DFT results

Compound & Symmetry & System & Functional & Remark & Result \\
\hline
ZnCd₂Se₂S & Cmc2₁, orthorhombic & cadmium monovacancy & HSE06 & further charges may be stable & E(2+/0) - E_VBM 0.55 eV; E_CBM - E(2+/0) 1.47 eV; E(0/2-) - E_VBM 0.89 eV; E_CBM - E(0/2-) 1.14 eV \\
c-BN & - & boron monovacancy & PBE0 & - & E(1+/0) - E_VBM 0.63 eV; E(0/1-) - E_VBM 2.62 eV; E(1-/2-) - E_VBM 3.23 eV \\
Pb₂Ti₃O₈ (lead titanium oxide) & C2/m, monoclinic & lead-on-titanium antisite defect, Wyckoff position 4h (0, 0.26, 0.5) & HSE06 & - & E(0/2-) - E_VBM 1.34 eV; E_CBM - E(0/2-) 1.48 eV \\
amorphous Hf2Si2O5N2 & - & C on O's site, mean over sites & HSE06 & this method failed its lab check in oxides; a learned potential made the glass & E(0/2-) - E_VBM 2.33 eV; E_CBM - E(0/2-) 2.06 eV; E(2+/1-) - E_VBM 2.04 eV; E_CBM - E(2+/1-) 2.34 eV; E(1+/2-) - E_VBM 2.25 eV; E_CBM - E(1+/2-) 2.14 eV \\
amorphous MgAl2O4 & - & interstitial Cu, mean over sites & HSE06 & this method failed its lab check; a learned potential made the glass & E(2+/1+) - E_VBM 1.79 eV; E_CBM - E(2+/1+) 3.38 eV; E(1+/0) - E_VBM 4.55 eV; E_CBM - E(1+/0) 0.62 eV; E(0/1-) - E_VBM 4.12 eV; E_CBM - E(0/1-) 1.06 eV \\
2H-WS₂ & - & pair made of carbon substituting for sulfur and oxygen substituting for sulfur & r²SCAN & C_S–O_S(-1) has its parts in two layers & E(1-/2-) - E_VBM 1.17 eV \\
BGO (Bi₄Ge₃O₁₂) & - & germanium self-interstitial & HSE06 & - & E(2-/3-) - E_VBM 4.14 eV; E_CBM - E(2-/3-) 0.82 eV; E(3-/4-) - E_VBM 4.42 eV; E_CBM - E(3-/4-) 0.54 eV \\
hexagonal La2O3 & P-3m1 & Ge on La's site next to Hf on La's site & PBE0 & the host may rearrange around Ge_La–Hf_La(0) & E(2+/0) - E_VBM 3.68 eV \\
ordered Mg₀.₅Cd₀.₅Se & P4̄m2, tetragonal & cadmium monovacancy & r2SCAN+rVV10 with HSE06 band edges & - & E(1-/2-) - E_VBM 1.52 eV; E_CBM - E(1-/2-) 0.97 eV \\
m-ZrO₂ & - & pair made of germanium substituting for zirconium and an oxygen monovacancy & HSE06 & - & E(2+/0) - E_VBM 3.06 eV; E_CBM - E(2+/0) 2.15 eV; E(0/1-) - E_VBM 4.18 eV; E_CBM - E(0/1-) 1.03 eV; E(1-/2-) - E_VBM 4.58 eV; E_CBM - E(1-/2-) 0.63 eV \\
ordered Mg₀.₅Hg₀.₅Se & P4̄m2, tetragonal & hydrogen interstitial & HSE06 & - & E(1+/0) - E_VBM 1.50 eV; E_CBM - E(1+/0) 0.01 eV \\
intermetallic BaMg₂Bi₂ & P3̄m1, trigonal & lithium substituting for magnesium & HSE06 & - & E(0/1-) - E_VBM 0.02 eV; E_CBM - E(0/1-) 1.10 eV \\
CuGeAsS & R3m, rhombohedral & carbon substituting for arsenic & r2SCAN with HSE06 band edges & - & E(0/1-) - E_VBM 0.07 eV; E_CBM - E(0/1-) 0.32 eV \\
YTa3N6 & P21/m & N vacancy, site 2e at 0.47 0.25 0.1 & r2SCAN with HSE06 band edges & further charges may be stable & E(3+/2+) - E_VBM 1.28 eV; E_CBM - E(3+/2+) 0.01 eV; E(2+/1+) - E_VBM 1.29 eV; E_CBM - E(2+/1+) 0.00 eV; E(1+/0) - E_VBM 1.29 eV; E_CBM - E(1+/0) 0.00 eV \\